Calculated properties

With DFT (PBEsol), we obtain for In4Al3P6Sb (R3m, rhombohedral) a mean atomic volume of 24.4 Å³ per atom.

Calculations on CuMo6Se8 (R-3) with r2SCAN meta-GGA yield a mean atomic volume of 20.6 Å³ per atom.

With r2SCAN meta-GGA, we obtain for ordered Ca3Si0.5Ge0.5O (P4/mmm, tetragonal) a mean atomic volume of 20.9 Å³ per atom.

Calculations on SbBP2 (P3m1) with rev-vdW-DF2 yield a mean atomic volume of 19.1 Å³ per atom.